Bi₄PdO₆ in Fd-3m; DFT (r2SCAN); magnetic moment: 0.00 μB per formula unit
Bi₂Sn₅Te₄Se₄ in P-3m1; r2SCAN+rVV10; net moment: 0.00 μB/formula unit